{"compound": "BaSrTi2O6", "space_group": "I4mm", "method": "PBE", "cell volume V (20 atoms) [Å³]": 256.4}
{"compound": "tetragonal NaGa₄", "space_group": "I4/mmm", "method": "HSE06", "cell volume [Å³]": 200.6, "number of formula units Z": 2, "volume per atom [Å³]": 20.06}
{"compound": "Ag2Al2TeS3", "space_group": "C2", "method": "r²SCANh", "unit-cell volume (16 atoms) [Å³]": 372.8, "volume per atom [Å³]": 23.30}
{"compound": "Hf2MgN", "space_group": "Cmcm", "method": "r2SCAN", "unit-cell volume [Å³]": 268.2, "number of atoms in the cell": 16, "volume per atom [Å³]": 16.77}
{"compound": "monoclinic ScSb₃Se₂Te₄", "space_group": "Pm", "method": "r²SCAN+D3(BJ)", "volume of the unit cell (Z = 1) [Å³]": 305.9}
{"compound": "rhombohedral Ti₂Ru₃Sb₂", "space_group": "R3m", "method": "r2SCAN", "volume of the unit cell (hexagonal axes, Z = 3) [Å³]": 353.2}
{"compound": "demicheleite-(Br) (BiSBr)", "space_group": "Pnma", "method": "r²SCAN+D4", "cell volume V [Å³]": 332.8, "number of atoms in the cell": 12}
{"compound": "orthorhombic CuAl₅", "space_group": "Amm2", "method": "EAM (force field)", "remark": "doubtful: it relaxed to a cell whose proportions differ from the given one's by over 8%", "unit cell volume (12 atoms) [Å³]": 194.2, "volume per atom [Å³]": 16.18}